Calculated properties

According to r²SCAN, orthorhombic CsGeB3O7 (Pna2_1, #33) has a computed Eg (nonpolar reference) of 5.29 eV. At the r²SCAN+U level, triclinic NiAsO3 (P1, #1) shows a computed Eg (nonpolar reference) of 0.45 eV.